r2SCAN meta-GGA run on tetragonal FrGaO₂ in I-42d finished: wavenumber of the lowest-lying optical phonon at the Brillouin zone centre (negative if imaginary) = 54.03 1/cm, average ε_∞ = 3.522, static refractive index n(0) averaged over directions = 1.877, linear birefringence (e-ray index minus o-ray index) = -0.010
PET-OMat-S (machine-learned potential) run on Pt6In2N in Fm-3m finished: wavenumber of the lowest-lying optical phonon at the Brillouin zone centre (negative if imaginary) = 18.73 1/cm
GGA-PBEsol run on orthorhombic Sc₂Ru₃Ga in Cmmm finished: wavenumber of the lowest-lying optical phonon at the Brillouin zone centre (negative if imaginary) = 103.3 1/cm, λ_e-ph = 0.425, electronic mean free path ℓ at room temperature = 5.920 nm
MACE-MPA-0 (machine-learned potential) run on rhombohedral TiV₂MoO₆ in R3 (remark: doubtful: it relaxed to a cell whose proportions differ from the given one's by over 8%) finished: wavenumber of the lowest-lying optical phonon at the Brillouin zone centre (negative if imaginary) = 67.65 1/cm
HSE06 hybrid DFT run on B19 VPt, -1.6% uniaxial strain along [010] finished: wavenumber of the lowest-lying optical phonon at the Brillouin zone centre (negative if imaginary) = 31.82 1/cm
GGA-PBEsol run on rhombohedral InAlP₂ in R3m, +3% biaxial strain in the (11-20) plane, other dimensions held finished: wavenumber of the lowest-lying optical phonon at the Brillouin zone centre (negative if imaginary) = 49.75 1/cm
r2SCAN meta-GGA run on monoclinic In₃Ga₂P₄Sb in Cm, +2.25% shear strain between [100] and [010] finished: wavenumber of the lowest-lying optical phonon at the Brillouin zone centre (negative if imaginary) = 58.96 1/cm
SevenNet-0 (machine-learned potential) run on Al3InS4Se2 in Cm finished: wavenumber of the lowest-lying optical phonon at the Brillouin zone centre (negative if imaginary) = 45.00 1/cm
GGA-PBEsol run on tetragonal Ba₂AuSb in P4/mmm finished: wavenumber of the lowest-lying optical phonon at the Brillouin zone centre (negative if imaginary) = 20.13 1/cm, basal-plane ρ_e-ph at room temperature = 121.6 μΩ·cm, c-axis resistivity due to electron-phonon scattering at room temperature = 37.90 μΩ·cm, λ_e-ph = 0.431, electronic mean free path ℓ at room temperature = 5.654 nm
GGA-PBEsol run on tetragonal HfRh₂Pt in P4/mmm, on the lattice of HfRh2Ni finished: wavenumber of the lowest-lying optical phonon at the Brillouin zone centre (negative if imaginary) = 146.5 1/cm
r2SCAN meta-GGA run on tetragonal GdVO₄ in P4/nbm, -2% uniaxial strain along [110] finished: wavenumber of the lowest-lying optical phonon at the Brillouin zone centre (negative if imaginary) = 105.4 1/cm
HSE06 hybrid DFT run on tetragonal SrMg₆In₂ in P4/mmm finished: wavenumber of the lowest-lying optical phonon at the Brillouin zone centre (negative if imaginary) = 62.35 1/cm